Calculated properties

| crystal | functional | remark | static relative permittivity εr |
|---|---|---|---|
| amorphous tin indium hafnium zinc oxide (Sn0.55In0.24Hf0.14Zn0.07O1.81) | r2SCAN meta-GGA | a learned potential made the glass | 14.474 |
| amorphous tin gallium oxide (Sn0.51Ga0.49O1.755) | r2SCAN meta-GGA | a learned potential made the glass | 14.078 |